First-principles data

Calculations on a Cu (111)/Cu2O (111) stack with r2SCAN+rVV10 yield a vertical distance across the interface of 1.67 Å.

Calculations on a Ni (001)/Al-terminated LiAlO2 (101) stack with r2SCAN+rVV10 yield a vertical distance across the interface of 1.49 Å.

With r2SCAN+rVV10, we obtain for a Pd (111)/corundum-structured In2O3 (0001) stack a vertical distance across the interface of 2.15 Å.

Calculations on a Tl (0001)/La2SiO5 (100) stack with r2SCAN+rVV10 yield a vertical distance across the interface of 2.76 Å.

Calculations on a Sb (0001)/corundum-structured Al2O3 (11−20) stack with r2SCAN+rVV10 yield a vertical distance across the interface of 2.46 Å.

With r2SCAN+rVV10, we obtain for Ni(111) on TaSi2(10−11) (C40 structure) a vertical distance across the interface of 1.44 Å.

With r2SCAN+rVV10, we obtain for a Sn (100)/Pt2Si (101) stack a vertical distance across the interface of 2.15 Å.

With r2SCAN+rVV10, we obtain for a Ni (111)/SrMoO4 (112) stack a vertical distance across the interface of 1.33 Å.

With r2SCAN+rVV10, we obtain for a Ni (001)/WO3 (010) stack a vertical distance across the interface of 1.40 Å.

Calculations on an Ir (001)/Ta2O5 (111) stack with r2SCAN+rVV10 yield a vertical distance across the interface of 1.66 Å.

With r2SCAN+rVV10, we obtain for an Al (001)/HfC (110) stack a vertical distance across the interface of 2.20 Å.

Calculations on 1L PdS2 contacted by TaN (100) with r2SCAN+rVV10 (remark: the sheet didn't stay whole) yield an out-of-plane spacing between the 2D layer and the electrode of 2.468 Å and a contact work function of 3.097 eV.